Computed values

Cd0.938Ti0.062S [P63mc], random solid solution by r2SCAN+rVV10 -> average Cd–S nearest-neighbor distance 2.54 angstrom, average Ti–S nearest-neighbor distance 2.46 angstrom
Fe4CoPd3 [P4/mmm] by GGA-PBEsol -> electronic DOS in a window of about ±0.2 eV centered on the Fermi energy 0.777 states/eV per atom, spin polarization ratio near the Fermi energy -63.47 %, highest spin magnetic moment among all atomic sites 2.962 μ_B
VNi2Al [Fm-3m], (110) surface, 6.1 Å film by GGA-PBEsol -> work function 4.6 eV
C4H10N8NiS2 [C2/c] by r2SCAN+rVV10 -> energy above hull (E_hull) 55 meV/atom, cohesive energy 4.37 eV per atom, crystal density 2.05 g/cc
BaSi2TeO8 [C2/m] by r²SCAN -> V_zz at the Ba nucleus -13.1 ×10²¹ V/m², η_Q(Ba) 0.12, Ba NQCC (absolute value) 74.8 MHz, maximum barium nuclear quadrupole resonance (NQR) frequency 37.5 MHz, V_zz at the Si nucleus -4.81 ×10²¹ V/m², η_Q(Si) 0.07
CsRbTe5 [Cm] by r2SCAN+rVV10 -> electron density-of-states effective mass 1.4 m_e, effective DOS N_c (T = 300 K) 4.1e+19 per cm³, energy separation between the two lowest conduction bands 0.53 eV, hole effective mass 0.39 m_e, m*_DOS,h 0.44 m_e, N_V (300 K) 7.3e+18 per cm³
cubic LaTiO3 by r2SCAN+U -> energy above hull (E_hull) 107 meV/atom, crystal density 6.34 g/cc
fcc Ag(100)/tetragonal La2O2Te(101) stack, lattice match 3 by r2SCAN+rVV10 (remark: this method failed a lab check: work of separation) -> W_sep 0.668 J m-2
VIrSi [Pnma] by r²SCAN -> magnitude of the spin contribution to the vanadium magnetic moment in the presence of SOC 1.79 μ_B
Tl4CdI6 [P4/mnc] by GGA-PBE -> ΔH_f -0.6 eV per atom
Sc5ZrNi4 [P4/mmm] by r²SCAN (remark: metallic, and in good metals electrons carry most of the heat) -> B/G 2.17, speed of sound (longitudinal) 5.53 km/s, sound velocity v_T (shear mode) 2.95 km/s, Debye-averaged speed of sound 3.30 km/s, θ_D 380 K, minimum lattice thermal conductivity 0.95 W/(m K)
Sn3Se4TeS [Cm] by vdW-DF3-opt2 -> ΔH_f -0.3 eV per atom
GeP2Se6 [R3] by r2SCAN+rVV10 -> energy above hull (E_hull) 5 meV/atom, cohesive energy 3.17 eV per atom, crystal density 4.53 g/cc
PtAuF6 [P-1] by r²SCAN -> elastic modulus c11 58.2 GPa, elastic modulus c12 23.3 GPa, elastic modulus c13 34.1 GPa, elastic modulus c22 45.0 GPa, elastic modulus c23 30.4 GPa, elastic modulus c33 58.4 GPa
MnSc2TeO8 [Cmmm], (021) face, outermost layer half a plane of TeO2, subsurface O, from the bulk band edges by HSE -> surface EA 4.6 eV
CuMoFe2Pt4 [P4/mmm], (001) plane strained biaxially by +1.5% by r²SCAN -> magnetic moment per atom 0.9 μB/atom
GaSn4Sb5 [R3m] by r2SCAN+rVV10 -> gallium 4s occupation number per atom 1.2, occupied Ga 4s band center relative to the valence band maximum -7.23 eV, gallium 4p occupation number per atom 2.0, tin 5s occupation number per atom 1.6, occupied Sn 5s band center relative to the valence band maximum -7.12 eV, tin 5p occupation number per atom 2.4
hexagonal YB2(10-11)/cubic PbSe(100) stack by r2SCAN+rVV10 -> minimum atom–atom distance between film and substrate 2.08 angstrom, interface dipole potential -0.620 eV
Sr2Mg3 [Cmce] by r²SCAN -> real part of the dielectric constant at a wavelength of 633 nm -11, imaginary permittivity ε″ at 633 nm 5.9
Ba2In2Bi3 [C2/m] by r2SCAN+rVV10 -> volume 37 Å^3/atom
SrAl2Cl8 [I41/acd] by r2SCAN+rVV10 -> elastic modulus c11 14.7 GPa, elastic modulus c12 14.6 GPa, elastic modulus c13 11.1 GPa, elastic modulus c33 25.4 GPa, elastic modulus c44 4.3 GPa, elastic modulus c66 6.9 GPa
Nb2SiP3 [P-4m2] by r²SCAN -> magnetic moment per atom 0.0 μB/atom
Cd2NiO4 [C2/m], (110) face, spin-unpolarized by r2SCAN+U (remark: may be polar) -> E_surf 1.2 J m-2
CaAl2Sb2O7 [R32] by r²SCAN -> aluminum 3p occupation number per atom 0.7, occupied Al 3p band center relative to the valence band maximum -3.66 eV, antimony 5s occupation number per atom 1.4, occupied Sb 5s band center relative to the valence band maximum -5.80 eV, antimony 5p occupation number per atom 1.6, occupied Sb 5p band center relative to the valence band maximum -3.22 eV